Calculated properties

At the HSE06 hybrid DFT level, chlorine incorporated on the oxygen site in amorphous Ti33.33O66.67 (at.%) (remark: this method failed its lab check; a learned potential made the glass; the carrier often lies away from the defect) shows a std. dev. of the +1/-1 charge transition level (above VBM, over sites) of 0.07 eV.
According to r2SCAN meta-GGA, Cu3RhMg4 (P4/mmm, No. 123) has an EFG Vzz (Mg) of -0.54 ×10²¹ V/m², a η of the EFG at Mg of 0.98, a Mg quadrupolar coupling constant CQ (absolute value) of 2.59 MHz, a highest nuclear quadrupole resonance frequency of magnesium of 0.687 MHz, an EFG Vzz (Rh) of -1.62 ×10²¹ V/m² and a η of the EFG at Rh of 0.00.
At the r2SCAN meta-GGA level, In5Ba3Li2 (P4/mbm, No. 127) shows a shear modulus G of 16 GPa and an elastic modulus (E) of 41 GPa.
According to r2SCAN+rVV10, C30H41KO6Si (R3m) has a C 2p electron count per atom (filled states) of 2.9, an occupied C 2p band centre relative to the VBM of -5.82 eV, an O 2p electron count per atom (filled states) of 4.4 and an occupied O 2p band centre relative to the VBM of -5.19 eV.
At the r2SCAN with HSE06 band edges level, lithium incorporated on the strontium sublattice in NbAlSr4O8 (P21/c, No. 14) (4e (0.21, 0.22, 0.55)) (remark: further charges may be stable) shows a PL FWHM (300 K, electron capture, initial charge 0) of 0.70 eV.
At the r2SCAN+rVV10 level, SnN2S2 (C2/m, No. 12) shows a bulk/shear modulus ratio of 1.54, a speed of sound (longitudinal) of 3.42 km s⁻¹, a shear wave velocity of 2.02 km s⁻¹, an average acoustic velocity of 2.24 km s⁻¹, a Debye temperature TD of 238 K and an amorphous limit of the lattice thermal conductivity of 0.53 W/(m·K).
According to r2SCAN meta-GGA, TiLi3KO4 (P-1, No. 2) has an E_hull of 0.0 meV atom⁻¹, a cohesive energy per atom of 4.94 eV/atom and a mass density of 2.71 g/cm³.
According to r2SCAN meta-GGA, Pt2Ni (Cmcm, No. 63) has an atomic volume of 13.9 Å^3/atom.
At the r2SCAN meta-GGA level, Al3Pd4Sc (R-3m, No. 166) shows a formation enthalpy of -0.92 eV/atom.
According to r2SCAN+U, Ti8Pb8O23 (Pm, No. 6) has an elastic stiffness C11 of 153 GPa, an elastic stiffness C12 of 79.6 GPa, an elastic stiffness C13 of 45.3 GPa, an elastic stiffness C22 of 209 GPa, an elastic stiffness C23 of 83.7 GPa and an elastic stiffness C33 of 177 GPa.
At the r2SCAN meta-GGA level, Ni3Ca2Ge2 (C2/m, No. 12) shows an ε″ (interband, 3 eV) of 8.9 and an ε″ (interband, 5 eV) of 5.9.
According to r2SCAN+rVV10, R3m InGaZnO4(11-20) on Pnnm PtO2(110) has a W_sep of 1.42 J m⁻², a shortest interatomic distance across the interface of 1.93 angstrom and an interface dipole of -1.68 eV.
At the the bands' velocities (r2SCAN, with PBEsol's spin-orbit correction) level, Pd4Ba3Sb4 (C2/m, No. 12) shows a bare plasma frequency from the r2SCAN functional, after any correction for spin-orbit effects of 2.87 eV.
According to r2SCAN meta-GGA, ZrTi2TaN4 (P2/m) has an average volume of zirconium atoms by Bader partitioning of 10.8 Å³, an average volume of titanium atoms by Bader partitioning of 8.0 Å³, an average volume of tantalum atoms by Bader partitioning of 11.1 Å³ and an average volume of nitrogen atoms by Bader partitioning of 11.4 Å³.
According to MACE-MPA-0 (machine-learned potential), W2TaN3 (P63mc, No. 186) has a lowest zone-centre optic mode frequency (negative when imaginary) of 30.70 1/cm.
According to r2SCAN meta-GGA, GaIrO4 (P21/c) has a bulk/shear modulus ratio of 2.17, a speed of sound (longitudinal) of 6.61 km s⁻¹, a shear wave velocity of 3.53 km s⁻¹, an average acoustic velocity of 3.95 km s⁻¹, a Debye temperature TD of 539 K and an amorphous limit of the lattice thermal conductivity of 1.6 W/(m·K).
At the BEEF-vdW level, ZrPt2S2Te4 (P3m1) (+1.5% biaxial strain in the (0001) plane) shows an atomic volume of 26.1 Å^3/atom.
According to M06-SX, Sc3SnC (Pm-3m) has a DOS within ~0.4 eV of EF of 0.347 states/eV per atom.
At the r2SCAN+rVV10 level, C14H14Cl2N4Zn (P21, No. 4) shows an elastic stiffness C46 of 5.4 GPa.
According to DFT (PBEsol), GaAlIn2B2N6 (P1, No. 1) (at 1.5 GPa) has a lowest zone-centre optic mode frequency (negative when imaginary) of 116.7 1/cm, a one-third of the trace of the high-frequency dielectric tensor of 5.914 and a zero-frequency electronic refractive index (directional average) of 2.432.
According to r2SCAN meta-GGA, BaSc(BO3)2 (C2/c) has an E(VB) − E(VB−1) in the spin channel of the valence-band maximum of 0.00 eV and an energy separation between the spin-up and spin-down valence-band maxima of 0.26 eV.
At the r2SCAN meta-GGA level, Ni5MnSc6 (Pmma, No. 51) shows an EFG Vzz (Mn) of -0.86 ×10²¹ V/m², a η of the EFG at Mn of 0.41, a Mn quadrupolar coupling constant CQ (absolute value) of 6.90 MHz and a highest nuclear quadrupole resonance frequency of manganese of 2.01 MHz.
According to r2SCAN with hybrid band edges, the a-B0.5Ga0.5O0.91N0.39/Ge heterojunction (remark: a learned potential made the glass; this method failed its lab check) has an electron tunneling barrier of 2.144 eV and a hole tunneling barrier of 2.695 eV.
According to DFT (PBEsol), Ge3SnO8 (Pmmm, No. 47) has a calculated minimum direct energy gap of 1.061 eV.